Calculated properties

We ran r²SCAN on Sc5VN6 (C2/m) and found that its enthalpy of formation is -2.0 eV/atom.
We ran PET-OMat-S (machine-learned potential) on Hf5Mn3 (P4/mmm) and found that its enthalpy of formation is -0.1 eV/atom.
When NbW3(PO4)6 (P1) is calculated with r2SCAN+U, the enthalpy of formation is -2.4 eV/atom.
We ran r2SCAN+rVV10 on MnNi5As (P4/mmm) and found that its enthalpy of formation is -0.2 eV/atom.